Computed values

| formula | space group | method | result |
|---|---|---|---|
| Co3Mo3N | Fd-3m | r2SCAN | Drude plasma frequency 1.81 eV; Fermi velocity vF (rms) 1.52 ×10⁵ m/s; ρ·λ 26.4 ×10⁻¹⁶ Ω m²; spin polarization P of the electric current -35 % |
| Y4Bi3As | Cmmm | r²SCAN+rVV10 | Drude plasma frequency 1.97 eV; Fermi velocity vF (rms) 6.10 ×10⁵ m/s; ρ·λ 79.9 ×10⁻¹⁶ Ω m²; min. plasma freq. 1.85 eV; ωp,max 2.15 eV; ρλ along the most favorable axis 68.4 ×10⁻¹⁶ Ω m² |
| Sc2Pt3Zn2 | C2/m | r2SCAN | Drude plasma frequency 4.28 eV; Fermi velocity vF (rms) 5.25 ×10⁵ m/s; ρ·λ 15.9 ×10⁻¹⁶ Ω m²; min. plasma freq. 3.65 eV; ωp,max 5.05 eV; ρλ along the most favorable axis 12.7 ×10⁻¹⁶ Ω m² |
| Al2TaTi3 | P-3m1 | r2SCAN | Drude plasma frequency 2.99 eV; Fermi velocity vF (rms) 2.23 ×10⁵ m/s; ρ·λ 13.3 ×10⁻¹⁶ Ω m²; min. plasma freq. 2.53 eV; ωp,max 3.73 eV; ρλ along the most favorable axis 9.04 ×10⁻¹⁶ Ω m² |
| IrNi2Te4 | C2/m | r2SCAN | Drude plasma frequency 3.56 eV; Fermi velocity vF (rms) 4.43 ×10⁵ m/s; ρ·λ 18.5 ×10⁻¹⁶ Ω m²; min. plasma freq. 2.97 eV; ωp,max 3.82 eV; ρλ along the most favorable axis 15.8 ×10⁻¹⁶ Ω m² |
| La2Pt4In3Si | P-4m2 | r2SCAN | Drude plasma frequency 4.11 eV; Fermi velocity vF (rms) 4.97 ×10⁵ m/s; ρ·λ 15.1 ×10⁻¹⁶ Ω m²; min. plasma freq. 2.95 eV; ωp,max 4.58 eV; ρλ along the most favorable axis 12.0 ×10⁻¹⁶ Ω m² |
| C3Cu3Mo4Sc2 | C2/c | r2SCAN | Drude plasma frequency 2.37 eV; Fermi velocity vF (rms) 2.40 ×10⁵ m/s; ρ·λ 22.7 ×10⁻¹⁶ Ω m²; min. plasma freq. 1.79 eV; ωp,max 2.67 eV; ρλ along the most favorable axis 17.9 ×10⁻¹⁶ Ω m² |
| BBaGa2Ir2 | P4/mmm | r2SCAN | Drude plasma frequency 3.70 eV; Fermi velocity vF (rms) 5.00 ×10⁵ m/s; ρ·λ 19.7 ×10⁻¹⁶ Ω m²; min. plasma freq. 3.54 eV; ωp,max 4.01 eV; ρλ along the most favorable axis 19.3 ×10⁻¹⁶ Ω m² |
| Hf2Ir9Sc | P4/mmm | r2SCAN | Drude plasma frequency 5.33 eV; Fermi velocity vF (rms) 4.25 ×10⁵ m/s; ρ·λ 8.38 ×10⁻¹⁶ Ω m²; min. plasma freq. 4.88 eV; ωp,max 5.54 eV; ρλ along the most favorable axis 7.70 ×10⁻¹⁶ Ω m² |
| B2CrZr | Amm2 | r2SCAN | Drude plasma frequency 1.28 eV; Fermi velocity vF (rms) 2.83 ×10⁵ m/s; ρ·λ 91.6 ×10⁻¹⁶ Ω m²; min. plasma freq. 0.96 eV; ωp,max 1.70 eV; ρλ along the most favorable axis 55.4 ×10⁻¹⁶ Ω m² |
| TiAgB | R-3m | r2SCAN | Drude plasma frequency 2.47 eV; Fermi velocity vF (rms) 2.62 ×10⁵ m/s; ρ·λ 23.1 ×10⁻¹⁶ Ω m²; min. plasma freq. 2.15 eV; ωp,max 2.61 eV; ρλ along the most favorable axis 21.2 ×10⁻¹⁶ Ω m² |
| CrGeNi | P-62m | r2SCAN | Drude plasma frequency 1.98 eV; Fermi velocity vF (rms) 2.45 ×10⁵ m/s; ρ·λ 32.7 ×10⁻¹⁶ Ω m²; min. plasma freq. 1.56 eV; ωp,max 2.63 eV; ρλ along the most favorable axis 19.7 ×10⁻¹⁶ Ω m² |